r²SCAN run on MgPdAuGa (space group F-43m) finished: energy above the convex hull = 92 meV per atom, cohesive energy per atom = 3.56 eV atom⁻¹, N(EF) = 0.29 per eV per atom, bare electronic specific heat coefficient γ = 2.72 mJ/(mol K²), calculated density = 10.44 g cm⁻³, formation energy per atom including spin-orbit coupling = -0.546 eV atom⁻¹
r²SCAN run on Mg16TiAl12 (space group I-43m) finished: energy above the convex hull = 49 meV per atom, cohesive energy per atom = 2.62 eV atom⁻¹, N(EF) = 0.46 per eV per atom, bare electronic specific heat coefficient γ = 31.3 mJ/(mol K²), calculated density = 2.25 g cm⁻³
r²SCAN run on SrMnRhGe2 (space group I-4m2) finished: energy above the convex hull = 53 meV per atom, cohesive energy per atom = 4.28 eV atom⁻¹, N(EF) = 0.41 per eV per atom, bare electronic specific heat coefficient γ = 4.85 mJ/(mol K²), calculated density = 6.74 g cm⁻³
r²SCAN run on Mo3Cr3C (space group Fd-3m) finished: energy above the convex hull = 148 meV per atom, cohesive energy per atom = 4.90 eV atom⁻¹, N(EF) = 0.81 per eV per atom, bare electronic specific heat coefficient γ = 13.37 mJ/(mol K²), calculated density = 8.57 g cm⁻³